First-principles data

1. trigonal HgAs<sub>2</sub>O<sub>6</sub> (P-31m): PBEsol lowest optical phonon at the zone centre (negative if imaginary) 98.16 cm⁻¹, mean linear thermal expansion coefficient at 300 K 7.965 10⁻⁶/K, mean Grüneisen parameter at 300 K 1.183, heat capacity at constant pressure at 300 K 163.44 J/(mol K), entropy at 298.15 K 170.28 J/(mol K)
2. rhombohedral RbNdO<sub>2</sub> (R-3m): self-consistent phonons (a learned potential corrected by PBEsol, on DFT's structure as the potential relaxed it when warm) temperature from which it is stable by SCPH in a potential corrected to PBEsol 0.0 K, static frequency of the softest mode that doubles the cell at 300 K by SCPH in a potential corrected to PBEsol 40 cm⁻¹, static frequency of the lowest optical mode at Γ at 300 K by SCPH in a potential corrected to PBEsol 63 cm⁻¹, static frequency of the lowest optical mode at Γ, if it's polar, at 300 K by SCPH in a potential corrected to PBEsol 63 cm⁻¹, lowest static frequency in the superlattice at 300 K by SCPH in a potential corrected to PBEsol 40 cm⁻¹, vibrational entropy at 300 K by SCPH in a potential corrected to PBEsol 118.8 J/(mol K)
3. tetragonal NbW<sub>2</sub> (I4/mmm): PET-OMAD-S (machine-learned potential) entropy at 298.15 K 97.44 J/(mol K)
4. Sr (Fm-3m): PET-OMAD-S (machine-learned potential) mean linear thermal expansion coefficient at 300 K 23.62 10⁻⁶/K, mean Grüneisen parameter at 300 K 1.046, heat capacity at constant pressure at 300 K 25.25 J/(mol K), entropy at 298.15 K 53.62 J/(mol K) [measured: linear thermal expansion coefficient = 22.5 10⁻⁶/K (298 K), Grüneisen parameter = 1, heat capacity = 25.1 J/(mol K) (fcc), standard entropy = 52.3 J/(mol K) (α, 298 K)]
5. FeSi-type ruthenium monosilicide (RuSi) (P2<sub>1</sub>3): PET-OMAD-S (machine-learned potential) lowest optical phonon at the zone centre (negative if imaginary) 136.1 cm⁻¹, mean linear thermal expansion coefficient at 300 K 5.527 10⁻⁶/K, mean Grüneisen parameter at 300 K 1.186, heat capacity at constant pressure at 300 K 43.86 J/(mol K), entropy at 298.15 K 48.24 J/(mol K)
6. ZnCoFe4O8 (F-43m), element: Fe: PET-OMat, harmonic, at constant volume, on a structure that the potential relaxed and DFT didn't harmonic heat capacity at 298 K by a learned potential 274 J/(mol K)
7. hexagonal Rb<sub>2</sub>NaP (P6<sub>3</sub>/mmc): a learned potential, harmonic, at constant volume, on a structure that the potential relaxed and DFT didn't harmonic heat capacity at 298 K by a learned potential 97.2 J/(mol K)
8. orthorhombic HfZr<sub>5</sub>Rh<sub>3</sub> (Fmmm): PET-MAD, by thermodynamic integration melting point by a universal potential 1032 K, heat of fusion by a universal potential 76.5 kJ/mol, change of volume on melting by a universal potential 1.3 %
9. trigonal NdGdO<sub>3</sub> (P3m1): a learned potential, quasi-harmonic to first order, at constant pressure, on a structure that the potential relaxed and DFT didn't heat capacity at constant pressure at 300 K by a learned potential 107.0 J/(mol K)
10. hexagonal La<sub>2</sub>Au<sub>6</sub>Si<sub>3</sub> (P-62m), element: La: PET-MAD, harmonic (on a structure that the potential relaxed and DFT didn't) ratio of the lowest phonon gap's upper edge to its lower (1 if there is no gap) by a learned potential 1.52, zero-point energy by a learned potential 25.2 meV per atom, vibrational entropy at 298 K by a learned potential 461 J/(mol K), harmonic heat capacity at 298 K by a learned potential 261 J/(mol K), mean frequency of La's vibrations by a learned potential 100 cm⁻¹, root-mean-square displacement of La along one axis at 298 K by a learned potential 0.090 Å
11. monoclinic NaPb<sub>2</sub>SbTe<sub>4</sub> (C2/m): a learned potential, harmonic, on a structure that the potential relaxed and DFT didn't ratio of the lowest phonon gap's upper edge to its lower (1 if there is no gap) by a learned potential 1, zero-point energy by a learned potential 15.7 meV per atom, vibrational entropy at 298 K by a learned potential 402.4 J/(mol K)
12. tetragonal ordered Na<sub>0.5</sub>Li<sub>0.5</sub>Cl (P4/mmm): r2SCAN+rVV10, harmonic ratio of the lowest phonon gap's upper edge to its lower (1 if there is no gap) by r2SCAN 1, zero-point energy by r2SCAN 30.3 meV per atom, vibrational entropy at 298 K by r2SCAN 68.6 J/(mol K)